Formula; Symmetry; Theory; Reflectance at 450 nm [%]; Reflectance at 550 nm [%]; Reflectance at 633 nm [%]; Reflectance at 650 nm [%]
strontium indium germanide Sr3In2Ge; No. 63; r2SCAN; 45; 47; 46; 46
SrIrAl4; Pmma; r2SCAN; 55; 56; 50; 50
BaAlGe3; Fmm2; r2SCAN; 58; 53; 52; 51
intermetallic SrAg2Zn2; No. 129; r2SCAN; 78; 80; 79; 79